Fe13Co2 in C2/m was studied in GGA-PBEsol, where its cell volume (Z = 2) equals 328.9 Å³. Within r2SCAN+rVV10, BiSb3Te6 in P2_1/m is found to have a unit cell volume (20 atoms) of 681.6 Å³. Within GGA-PBEsol, Al2GaN3 in I4/mmm is found to have a cell volume V (Z = 2) of 104.3 Å³. Within r2SCAN+rVV10, TeBr in C2/m is found to have a unit-cell volume of 526.6 Å³, a number of atoms in the cell of 16 and a volume per atom of 32.91 Å³. BiInTe2 in R3m was studied in r²SCAN, where its volume of the unit cell (hexagonal axes) equals 426.6 Å³ and its number of atoms in the cell equals 12. Within SevenNet-0 (machine-learned potential), PdNa2F3Br in Amm2 is found to have a conventional cell volume of 233.3 Å³, a number of formula units Z of 2 and a volume per atom of 16.67 Å³. Within r²SCAN, YGe2 in Cmmm is found to have a volume of the unit cell of 512.4 Å³, a number of formula units Z of 8 and a volume per atom of 21.35 Å³. Within PET-OMat-S+D3(BJ) (machine-learned potential), stibnite (antimony sulfide) in Pnma is found to have a cell volume V (20 atoms) of 467.8 Å³. MgSn4S5 in R-3m was studied in GGA-PBEsol, where its conventional cell volume (hexagonal axes, 30 atoms) equals 678.0 Å³ and its volume per atom equals 22.60 Å³. Cu3Na2O4 in Pnma was studied in r²SCAN, where its unit cell volume equals 436.3 Å³ and its number of formula units Z equals 4. Within HSE, B2AsN in P-4m2 is found to have a unit cell volume (12 atoms) of 111.9 Å³ and a volume per atom of 9.323 Å³. CrMnB in Fddd was studied in GGA-PBE, where its unit cell volume (Z = 16) equals 434.9 Å³. Within r2SCAN+rVV10, WLi2KO3F3 in Immm is found to have a volume of the unit cell (Z = 4) of 492.8 Å³. Within r²SCAN, CoMnS2 in P3m1 is found to have a unit-cell volume (Z = 1) of 78.56 Å³. Cu7Ir in P-6m2 was studied in r²SCAN, where its unit cell volume equals 105.4 Å³, its number of atoms in the cell equals 8 and its volume per atom equals 13.18 Å³. VNb3Ta2Ge4 in Amm2 was studied in PET-OMAD-S (machine-learned potential), where its unit cell volume (Z = 2) equals 317.6 Å³ and its volume per atom equals 15.88 Å³. Ti3Pt in Cmcm was studied in N12, where its unit cell volume equals 261.0 Å³ and its number of atoms in the cell equals 16. Within r²SCAN, Sr2BiScO6 in R-3 is found to have a volume of the conventional unit cell (hexagonal axes, 30 atoms) of 415.2 Å³ and a volume per atom of 13.84 Å³. Within r²SCAN, PuNi3-type Ni3Y is found to have a volume of the unit cell (hexagonal axes, 36 atoms) of 508.3 Å³. Cs5Sc2Ga3S10 in C2/c was studied in HSE, where its unit cell volume (Z = 4) equals 2702 Å³ and its volume per atom equals 33.77 Å³. indium tellurate in P321 was studied in r²SCAN, where its unit cell volume equals 334.0 Å³ and its number of atoms in the cell equals 27. Ga2CaAsPO7 in R3 was studied in r²SCAN, where its volume of the unit cell (hexagonal axes, 36 atoms) equals 540.8 Å³. Within MACE-MPA-0+D3(BJ) (machine-learned potential), Sr2AsPS6 in R3 is found to have a cell volume V (hexagonal axes) of 747.3 Å³ and a number of atoms in the cell of 30. In2IrO6 in P42/mnm was studied in r²SCAN, where its unit cell volume equals 220.9 Å³ and its number of formula units Z equals 2. Zr2HfSiO8 in C2/m was studied in PET-OMat-S+D3(BJ) (machine-learned potential), where its unit cell volume (24 atoms) equals 274.2 Å³. SnZr15Y16O56 in R-3m was studied in r²SCAN, where its unit cell volume (hexagonal axes, 264 atoms) equals 3461 Å³. Within r²SCAN, ScPS in Pnma is found to have a cell volume V (12 atoms) of 201.8 Å³. Within r2SCAN+U, rubidium hexafluoronickelate(IV) in Fm-3m is found to have a unit cell volume of 593.6 Å³, a number of atoms in the cell of 36 and a volume per atom of 16.49 Å³. Within r²SCAN, Sr2OTe in P4/nmm is found to have a unit cell volume of 219.0 Å³ and a number of atoms in the cell of 8. Cr2NiIr8 in C2/m was studied in r²SCAN, where its unit cell volume equals 299.9 Å³ and its number of formula units Z equals 2. LiRu2Si in Fm-3m was studied in mBEEF, where its volume of the unit cell (16 atoms) equals 187.1 Å³. Within GGA-PBE, Nb2Mo2ZrN5 in Imm2 is found to have a volume of the conventional unit cell of 217.5 Å³ and a number of atoms in the cell of 20.